{"formula": "hR24-WB3", "sg": "R-3m", "xc": "r2SCAN meta-GGA", "shear strain at the peak stress [%]": 18, "ideal shear strength of the (001) planes along a [GPa]": 37.8}